Computed values

With PBE, we obtain for hexagonal AgCo (P-6m2, #187) (remark: another spin order may be lower) a net moment of 1.69 μB per formula unit.
Calculations on orthorhombic Mo3ZrB2C2 (Amm2, #38) with r2SCAN yield a net moment of 0.00 μB per formula unit.
With r2SCAN, we obtain for hexagonal Rh9Y2B6 (P6/mmm, #191) a net moment of 0.00 μB per formula unit.
With r2SCAN, we obtain for monoclinic RuTaTi4 (C2/m, #12) a net moment of 0.00 μB per formula unit.
Calculations on Li2AuAl (F-43m) with r2SCAN yield a net moment of 0.00 μB per formula unit.
With r2SCAN+U, we obtain for monoclinic Co35BeO36 (Pm, #6) a net moment of 0.00 μB per formula unit.
Calculations on SrBi2 (Cmcm) with r2SCAN+rVV10 yield a net moment of 0.00 μB per formula unit.
Calculations on cubic Fe4CoMgO8 (F-43m, #216) with r2SCAN+U yield a net moment of 17.00 μB per formula unit.
With BEEF-vdW, we obtain for tetragonal HgCd3Ti4 (I4/mmm, #139) (remark: another spin order may be lower) a net moment of 4.19 μB per formula unit.
Calculations on tetragonal HfMgLu2As4 (I4/mmm, #139) with r2SCAN yield a net moment of 0.00 μB per formula unit.
Calculations on Ti2TaO6 (C2/m) with r2SCAN+U yield a net moment of 0.00 μB per formula unit.
Calculations on AcTcSi (P4/nmm) with r2SCAN yield a net moment of 0.00 μB per formula unit.
With HSE06, we obtain for orthorhombic Ga2Se3 (C222_1, #20) a net moment of 0.00 μB per formula unit.
Calculations on hexagonal ReMoS2Se2 (P-6m2, #187) with LDA yield a net moment of 0.17 μB per formula unit.
Calculations on tetragonal Cu7Co2Fe3 (P-4m2, #115) with RPBE (remark: another spin order may be lower) yield a net moment of 11.42 μB per formula unit.
With r2SCAN, we obtain for Y2Co3Al (R-3m) a net moment of 3.94 μB per formula unit.
Calculations on tetragonal Al2PtCo (P4/mmm, #123) with PBEsol yield a net moment of 0.75 μB per formula unit.
With PBEsol, we obtain for ReNb2S2Se4 (P3m1) (remark: another spin order may be lower) a net moment of 0.69 μB per formula unit.
With r2SCAN, we obtain for orthorhombic Sn7Hf3O20 (Cmmm, #65) a net moment of 0.00 μB per formula unit.
Calculations on tetragonal Cr2LuSi2 (I4/mmm, #139) with r2SCAN yield a net moment of 0.00 μB per formula unit.
With r2SCAN, we obtain for chalcopyrite BeSiAs2 (I-42d) a net moment of 0.00 μB per formula unit.
With PBE, we obtain for trigonal MgSbAsO6 (P312, #149) a net moment of 0.00 μB per formula unit.
With r2SCAN+rVV10, we obtain for monoclinic Ni2TaSe6 (C2/m, #12) a net moment of 0.9 μB per formula unit.
With r2SCAN+rVV10, we obtain for monoclinic TaBr4F6 (P2_1/c, #14) a net moment of 1.00 μB per formula unit.